Computed values

We ran r²SCAN on IrPdP (P4/nmm) and found that its E_above_hull is 18 meV per atom, its cohesion energy is 5.38 eV/atom, its DOS at E_F is 0.16 per eV per atom, its bare Sommerfeld coefficient is 1.14 mJ/(mol K²), its mass per unit volume is 12.3 g/cm^3 and its formation energy per atom including spin-orbit coupling is -0.485 eV/atom.
We ran r²SCAN on Ti4Pt5Zn (P4/mmm) and found that its E_above_hull is 27 meV per atom, its cohesion energy is 5.80 eV/atom, its DOS at E_F is 0.45 per eV per atom, its bare Sommerfeld coefficient is 10.7 mJ/(mol K²), its mass per unit volume is 13.53 g/cm^3 and its formation energy per atom including spin-orbit coupling is -0.925 eV/atom.
We ran r²SCAN on Ti13Si3 (Pmm2) and found that its E_above_hull is 77 meV per atom, its cohesion energy is 5.01 eV/atom, its DOS at E_F is 0.68 per eV per atom, its bare Sommerfeld coefficient is 25.4 mJ/(mol K²) and its mass per unit volume is 4.59 g/cm^3.
When ordered Hf0.75Zr0.25Co (R-3m) is calculated with r²SCAN, the E_above_hull is 2 meV per atom, the cohesion energy is 5.85 eV/atom, the DOS at E_F is 0.40 per eV per atom, the bare Sommerfeld coefficient is 1.88 mJ/(mol K²), the mass per unit volume is 11.14 g/cm^3 and the formation energy per atom including spin-orbit coupling is -0.395 eV/atom.